Calculated properties

GGA-PBEsol predicts that AuCuGa<sub>2</sub>O<sub>4</sub> (space group P-6m2, No. 187) (under an applied pressure of 16 GPa) has a lowest optical phonon at the zone centre (negative if imaginary) of 37.28 cm⁻¹.

rVV10 predicts that Pb<sub>3</sub>Bi<sub>2</sub>Te<sub>6</sub> (space group R-3m, No. 166) has a lowest optical phonon at the zone centre (negative if imaginary) of 20.99 cm⁻¹.

rVV10 predicts that TiSn<sub>3</sub>S<sub>6</sub>Te<sub>2</sub> (space group P3m1, No. 156) (-3% [11-20] uniaxial strain) has a lowest optical phonon at the zone centre (negative if imaginary) of 14.80 cm⁻¹.

GGA-PBEsol predicts that ordered Mg<sub>0.75</sub>Hg<sub>0.25</sub>S (space group Cmmm, No. 65) has a lowest optical phonon at the zone centre (negative if imaginary) of 48.37 cm⁻¹.

HSE gives Zr<sub>2</sub>As (space group P4/nmm, No. 129) a lowest optical phonon at the zone centre (negative if imaginary) of 80.55 cm⁻¹.

r²SCAN predicts that Cu2ZnGeS2Se2 (space group Fmm2) has a lowest optical phonon at the zone centre (negative if imaginary) of 70.00 cm⁻¹.

PET-OMat-S (machine-learned potential) gives HfTa<sub>2</sub>WO<sub>10</sub> (space group P4, No. 75) (keeping the HfV<sub>2</sub>WO<sub>10</sub> lattice) a lowest optical phonon at the zone centre (negative if imaginary) of 58.94 cm⁻¹.

GFN1-xTB (tight binding) gives 3R-NbS<sub>2</sub> ([11-20]–[0001] shear strain: +4.5%) (remark: doubtful: it relaxed to a cell whose proportions differ from the given one's by over 8%) a lowest optical phonon at the zone centre (negative if imaginary) of 145.2 cm⁻¹.

r²SCAN predicts that LaScO<sub>2</sub>S (space group P4mm, No. 99) has a lowest optical phonon at the zone centre (negative if imaginary) of 175.1 cm⁻¹, a mean electronic relative permittivity of 4.665, a mean lattice thermal conductivity at 300 K of 16.56 W/(m K), a lattice thermal conductivity across the c axis at 300 K of 18.78 W/(m K), a mean lattice thermal conductivity at 300 K with a single isotope of each element of 16.61 W/(m K) and a long-wavelength refractive index (mean over directions) of 2.160.

GGA-PBEsol predicts that ordered In<sub>0.5</sub>Ga<sub>0.5</sub>N (space group P3m1, No. 156) (uniaxially strained by -3% along [0001], zero transverse strain) has a lowest optical phonon at the zone centre (negative if imaginary) of 104.2 cm⁻¹.

HSE gives Ga<sub>2</sub>AlAs<sub>3</sub> (space group P3m1, No. 156) ((0001)-plane biaxial strain: +3.6%) a lowest optical phonon at the zone centre (negative if imaginary) of 41.04 cm⁻¹.

GGA-PBEsol predicts that BaMgTe2 (space group Cmcm) has a lowest optical phonon at the zone centre (negative if imaginary) of -38.85 cm⁻¹, a mean electronic relative permittivity of 6.592 and a long-wavelength refractive index (mean over directions) of 2.567.

GGA-PBEsol gives Mg<sub>2</sub>Y<sub>6</sub>Ga<sub>3</sub>Si (space group I4mm, No. 107) a lowest optical phonon at the zone centre (negative if imaginary) of 78.01 cm⁻¹.

GGA-PBEsol gives Ag<sub>2</sub>Au<sub>2</sub>SnPbO<sub>4</sub> (space group C2, No. 5) a lowest optical phonon at the zone centre (negative if imaginary) of 25.99 cm⁻¹.

PET-OMat-S (machine-learned potential) gives SnSe<sub>2</sub> (space group I-42d, No. 122) a lowest optical phonon at the zone centre (negative if imaginary) of 37.41 cm⁻¹.

PET-MAD-S 1.6 (machine-learned potential) gives BaAu3Si (space group Pm-3m) a lowest optical phonon at the zone centre (negative if imaginary) of -65.02 cm⁻¹.

r²SCAN gives V<sub>2</sub>Co<sub>3</sub>Al (space group P4/mmm, No. 123) a lowest optical phonon at the zone centre (negative if imaginary) of 146.2 cm⁻¹.

MACE-MPA-0 (machine-learned potential) gives BeZn<sub>2</sub>SeTe<sub>2</sub> (space group P6<sub>3</sub>mc, No. 186) (keeping the BeZn<sub>2</sub>STe<sub>2</sub> lattice) a lowest optical phonon at the zone centre (negative if imaginary) of 23.32 cm⁻¹.

r²SCAN+D3(BJ) predicts that AgZnPO<sub>4</sub> (space group I-4, No. 82) ((001)-plane biaxial strain: +1.6%) has a lowest optical phonon at the zone centre (negative if imaginary) of 76.54 cm⁻¹, a mean electronic relative permittivity of 2.921, a long-wavelength refractive index (mean over directions) of 1.709 and a birefringence (extraordinary less ordinary index) of -0.023.

r²SCAN predicts that V<sub>2</sub>MoCr (space group Fm-3m, No. 225) (-0.75% [110] uniaxial strain) has a lowest optical phonon at the zone centre (negative if imaginary) of 241.9 cm⁻¹.

r²SCAN predicts that ordered AlP<sub>0.5</sub>As<sub>0.5</sub> (space group R-3m, No. 166) ((0001)-plane biaxial strain: +2.4%) has a lowest optical phonon at the zone centre (negative if imaginary) of 72.58 cm⁻¹.

rVV10 predicts that Si8H19AlCl2N2 (space group P21) has a lowest optical phonon at the zone centre (negative if imaginary) of 24.54 cm⁻¹.

HSEsol gives ordered Zn<sub>0.5</sub>Cd<sub>0.5</sub>Se (space group P4/mmm, No. 123) a lowest optical phonon at the zone centre (negative if imaginary) of -71.08 cm⁻¹.

MACE-MPA-0 (machine-learned potential) gives Zr<sub>2</sub>PdZn<sub>3</sub>In<sub>2</sub> (space group P-4m2, No. 115) a lowest optical phonon at the zone centre (negative if imaginary) of -34.51 cm⁻¹.

HSE predicts that Sc<sub>2</sub>GeSe (space group R-3m, No. 166) has a lowest optical phonon at the zone centre (negative if imaginary) of 143.1 cm⁻¹.

HSE gives Sn2Pt2S7Te (space group Cm) a lowest optical phonon at the zone centre (negative if imaginary) of 71.78 cm⁻¹.

SevenNet-0 (machine-learned potential) gives Mg2CdBN3 (space group P63/mmc) a lowest optical phonon at the zone centre (negative if imaginary) of 33.12 cm⁻¹.

optPBE-vdW predicts that BaLaS<sub>2</sub>F (space group P4/nmm, No. 129) has a lowest optical phonon at the zone centre (negative if imaginary) of 12.10 cm⁻¹.

GGA-PBEsol gives Ir<sub>5</sub>Al<sub>4</sub>Ge (space group P4/mmm, No. 123) (-2% [110] uniaxial strain) a lowest optical phonon at the zone centre (negative if imaginary) of 37.54 cm⁻¹.

GGA-PBEsol predicts that Au<sub>4</sub>CuSi (space group Cmmm, No. 65) has a lowest optical phonon at the zone centre (negative if imaginary) of 54.64 cm⁻¹.

PET-OMAD-S (machine-learned potential) predicts that KNaCdTe2 (space group I-4m2) has a lowest optical phonon at the zone centre (negative if imaginary) of 50.67 cm⁻¹.

PET-OMat-S (machine-learned potential) gives TiAu<sub>2</sub>Cd (space group Fm-3m, No. 225) a lowest optical phonon at the zone centre (negative if imaginary) of 80.69 cm⁻¹.